## Mn2FeIr2CoAl2 in P-4m2
DFT (PBEsol) results
unit-cell volume: 98.91 Å³
number of atoms in the cell: 8
volume per atom: 12.36 Å³

## YScCSe in P6_3mc
DFT (r2SCAN) results
unit-cell volume (8 atoms): 146.7 Å³

## Ta4Ni5Sn5 in I-4
DFT (r2SCAN) results
unit-cell volume (Z = 2): 518.6 Å³

## CdSn2Te4 in R-3m
r2SCAN+rVV10 results
unit-cell volume (hexagonal axes): 646.6 Å³
number of atoms in the cell: 21

## Fe7Ga5Al19 in R3
DFT (r2SCAN) results
unit-cell volume (hexagonal axes): 1295 Å³
number of atoms in the cell: 93

## GeSe2O8 in C2/m
PBEsol+D3(BJ) results
unit-cell volume (Z = 2): 304.3 Å³

## CdZn4Te5 in R3m
DFT (r2SCAN) results
unit-cell volume (hexagonal axes): 895.5 Å³
number of atoms in the cell: 30

## Si3C2S2 in P-4m2
r2SCAN+D4 results
unit-cell volume: 202.7 Å³
number of formula units Z: 2
volume per atom: 14.48 Å³

## Hf2CSn in R-3m
hybrid DFT (HSE06) results
unit-cell volume (hexagonal axes): 210.4 Å³
number of atoms in the cell: 12

## In2Sc2AlN5 in R3m
hybrid DFT (HSE06) results
unit-cell volume (hexagonal axes): 334.7 Å³
number of atoms in the cell: 30

## La6In2Sb in P-62m
DFT (r2SCAN) results
unit-cell volume (Z = 1): 314.0 Å³
volume per atom: 34.89 Å³

## HfSi2 (hafnium disilicide) in Fddd
PET-MAD-S 1.6 (machine-learned potential) results
unit-cell volume: 383.8 Å³
number of atoms in the cell: 24
volume per atom: 15.99 Å³

## Al2CS in P-4m2
DFT (PBEsol) results
unit-cell volume (4 atoms): 60.70 Å³

## RbAuNpS3 in Cmcm
r2SCAN+rVV10 results
unit-cell volume: 607.9 Å³
number of formula units Z: 4

## BiPTa2O4Se4 in Cm
DFT (PBE) results
unit-cell volume (Z = 2): 555.3 Å³

## NaRh5P3 in Pnma
DFT (r2SCAN) results
unit-cell volume (36 atoms): 514.1 Å³
volume per atom: 14.28 Å³